r²SCAN predicts that TaNb6Sb in No. 200 has a perceptual lightness L* of 81, a color coordinate a* of 2, a CIELAB b* of 2 and a CIELAB chroma C* of 2.

r²SCAN gives Pt3Cu2 in P-3m1 a perceptual lightness L* of 85, a color coordinate a* of 1, a CIELAB b* of 5 and a CIELAB chroma C* of 5.

r²SCAN predicts that Ag6(BO4)(SO4) in I41/amd has a perceptual lightness L* of 48, a color coordinate a* of -1, a CIELAB b* of -7 and a CIELAB chroma C* of 7.

r²SCAN predicts that Sr2Pd3Zn6 in P-62m has a perceptual lightness L* of 86, a color coordinate a* of -1, a CIELAB b* of 2 and a CIELAB chroma C* of 2.

r²SCAN gives Ba2InGe3 in No. 8 a perceptual lightness L* of 71, a color coordinate a* of -2, a CIELAB b* of -2 and a CIELAB chroma C* of 3.

r²SCAN predicts that CaPdPtSi2 in No. 119 has a perceptual lightness L* of 81, a color coordinate a* of 1, a CIELAB b* of 18 and a CIELAB chroma C* of 18.

r²SCAN gives Sc3Mg2Ru in P4/mmm a perceptual lightness L* of 77, a color coordinate a* of 2, a CIELAB b* of 1 and a CIELAB chroma C* of 2.

r²SCAN gives HfCu3Zn in P21/m a perceptual lightness L* of 81, a color coordinate a* of 1, a CIELAB b* of 9 and a CIELAB chroma C* of 9.